Zn₁₂Sm (I4/mmm, tetragonal)
functional: r2SCAN
compression modulus: 94 GPa

BaSiTeO₆ (P3̄1c, trigonal)
functional: r2SCAN
effective mass of electrons: 0.60 m₀

AlAgGeTe₄ (I4̄, tetragonal)
functional: HSE06 with spin–orbit coupling
intrinsic Saa(600 K): 77 μV/K
intrinsic Saa(900 K): 28 μV/K
thermoelectric power of the undoped crystal parallel to the c axis at 600 K: -272 μV/K
thermoelectric power of the undoped crystal parallel to the c axis at 900 K: -189 μV/K

ScAsS (P3m1, trigonal), spin-orbit: if heavy
functional: r²SCAN with the coupling to phonons
γ (r2SCAN, with SOC correction if any): 2.03 mJ/(mol K²)

AgYTe₂ (P2₁/c, monoclinic)
functional: r²SCAN+rVV10
E_form: -1.03 eV per atom

wolframite-type WMgO₄ (P2/c, monoclinic)
functional: PBEsol
lowest zone-center optical phonon frequency (negative if imaginary): 97.06 cm-1

Li₅HF₄ (R3̄m, rhombohedral), +3% biaxial strain in the (0001) plane
functional: mBJ
calculated VBM–CBM gap: 8.89 eV

F-43m GaAs(110) on R-3c AlF3(10-14)
functional: r²SCAN+rVV10 with HSE06 band edges
Ev(GaAs) - Ev(AlF₃): 7.30 eV
Ec(GaAs) - Ec(AlF₃): -2.14 eV

InSiTe (R3̄m, rhombohedral), p-type transport
functional: r²SCAN with spin–orbit coupling
remark: The undoped crystal's own electrons and holes change the coefficient by 10 μV/K or more up to 10¹⁸ per cm³ at 600 K and up to 10¹⁹ at 900 K, and the second set's often at heavier doping and lower temperature too. Those values, of which some even have their sign reversed, hang on the gap, and on giving electrons and holes the same relaxation time. r2SCAN usually makes a gap too narrow. HSE06 gives these bands a gap of 0.78 eV
(S²σ/τ)_max at T = 300 K: 3.8 ×10¹⁰ W/(m K² s)
(S²σ/τ)_max at T = 600 K: 9.7 ×10¹⁰ W/(m K² s)
(S²σ/τ)_max at T = 900 K: 17 ×10¹⁰ W/(m K² s)

CsBF₄ (Pnma, orthorhombic)
functional: HSE06
calculated Eg^dir: 10.08 eV
calculated band gap with SOC: 10.04 eV

InGa₂Sc₂N₅ (Immm, orthorhombic)
functional: PBE0
calculated VBM–CBM gap: 3.13 eV

GaIn₂F₈ (C2/m, monoclinic)
functional: r2SCAN
PDOS(EF) of indium 5s orbitals per eV per atom of In: 0.29
PDOS(EF) of indium 5p orbitals per eV per atom of In: 0.036
PDOS(EF) of gallium 4s orbitals per eV per atom of Ga: 0.020
PDOS(EF) of gallium 4p orbitals per eV per atom of Ga: 0.033
PDOS(EF) of fluorine 2p orbitals per eV per atom of F: 0.027

Pd₆TiSr (P4/mmm, tetragonal)
functional: r2SCAN
PDOS(EF) of strontium 4d orbitals per eV per atom of Sr: 0.33
PDOS(EF) of titanium 3d orbitals per eV per atom of Ti: 0.70
PDOS(EF) of palladium 4d orbitals per eV per atom of Pd: 0.27

CoTaTe4 (Pmn21)
functional: r²SCAN+rVV10
elastic constant C11: 121 GPa
elastic constant C12: 25.7 GPa
elastic constant C13: 17.2 GPa
elastic constant C22: 96.4 GPa
elastic constant C23: 19.7 GPa
elastic constant C33: 37.2 GPa

MoW₆ (R3̄, rhombohedral)
functional: r2SCAN
compression modulus: 313 GPa

NbAl₃Ca₃Si₂O₁₄ (P321, trigonal)
functional: r2SCAN
mean atomic volume: 11.9 A^3/atom